At the HSE06 + spin-orbit coupling level, the interface of AlGaN (75% Al) with AlGaN (43.75% Al), (0001) orientation, at the in-plane lattice constant of Al0.4375Ga0.5625N shows an electron barrier from the first layer into the second of -0.417 eV, a calculated first layer's gap of 4.764 eV and a calculated second layer's gap of 4.179 eV. According to HSE06 hybrid DFT, the (10-10) surface of hexagonal Al1 Te2 Y6 (space group P-62m) (t_film = 14.2 Å) has a work function of 3.00 eV. According to revTPSS, Cs2SO4 (space group Pnma) has a calculated band gap of 5.50 eV. At the HSE06 hybrid DFT level, monoclinic F6 Hf1 Sn1 (space group C2/m) shows a calculated least direct gap of 5.79 eV, a calculated band gap with spin-orbit coupling of 5.67 eV and a calculated least direct gap with spin-orbit coupling of 5.68 eV. According to r2SCAN meta-GGA, TaNbSi2C4 (space group P3m1) (-4.5% biaxial strain in the (10-10) plane) has a calculated band gap of 0.00 eV. According to r²SCAN+rVV10, triclinic C22H24La2O16 (space group P-1) has an elastic constant (C24) of 0.7 GPa, an elastic constant (C25) of -0.5 GPa, an elastic constant (C26) of 7.8 GPa, an elastic constant (C34) of -7.1 GPa, an elastic constant (C35) of -0.7 GPa and an elastic constant (C36) of 1.8 GPa. At the r2SCAN meta-GGA level, tetragonal Nb3 Si1 (space group I-4) (at T = 600 K) shows a cubic forces at classical thermal displacements percent of harmonic of 18, a four phonon percent of heat carrying phonons scattering of 6 and a tunnelling percent of conductivity of 7. According to r2SCAN meta-GGA, CeIrH4 (space group C2/c) has an electron density of states mass of 0.87 m_e, an effective density of conduction states at 300 K of 2e+19 per cm³, a distance to the next conduction band of its spin of 0.41 eV, a hole density of states mass of 41 m_e, an effective density of valence states at 300 K of 6.6e+21 per cm³ and a distance to the next valence band of its spin of 0.02 eV.